Calculated properties

[r²SCAN] Sc6In2O in Fm-3m, (110) facet, outermost layer a half-occupied layer of Sc, subsurface Sc2In2O: tensile surface stress averaged over directions = 0.7 N/m
[r²SCAN] Ca2Cu2Ga in Immm, (001) facet, outermost layer Ca, subsurface Cu2Ga: tensile surface stress averaged over directions = 1.2 N/m
[r²SCAN] Y2MgGe2 in P4/mbm, (110) facet, outermost layer a half-occupied layer of Mg, subsurface Y: tensile surface stress averaged over directions = 0.9 N/m
[r²SCAN] CdZn3O4 in Pmn21, (110) surface, ending in CdO over ZnO: tensile surface stress averaged over directions = -0.5 N/m
[r²SCAN] AgTaS3 in Cmcm, (001) facet, outermost layer a half-occupied layer of Ag, subsurface S: tensile surface stress averaged over directions = 1.7 N/m
[r²SCAN] LuNi2Si2 in I4/mmm, (103) facet, outermost layer Ni, subsurface Si: tensile surface stress averaged over directions = 0.8 N/m
[r²SCAN] antiperovskite Ca3SnO in Pm-3m, (100) facet, outermost layer a half-occupied layer of Ca2O, subsurface CaSn (remark: The ionisation energy lies outside the usual range, so it may be wrong): tensile surface stress averaged over directions = 0.4 N/m
[r2SCAN+rVV10] P2S7 in P21/c, (100) surface, ending in S over S, P, S, S and S: tensile surface stress averaged over directions = 0.0 N/m
[r²SCAN] WCoP2 in P6_3/mmc, (10-10) facet, outermost layer P, subsurface WCo: tensile surface stress averaged over directions = 0.3 N/m
[r²SCAN] γ''-NbNi3 in I4/mmm, (112) facet, outermost layer NbNi3, subsurface NbNi3: tensile surface stress averaged over directions = 3.2 N/m
[r²SCAN] Ca3BiO6 in R-3, (10-11) surface, ending in half a plane of Bi over CaO2: tensile surface stress averaged over directions = 0.1 N/m
[r2SCAN+rVV10] BaSc2Bi2S in P4/mmm, (001) surface, ending in half a plane of Ba over Bi: tensile surface stress averaged over directions = 0.0 N/m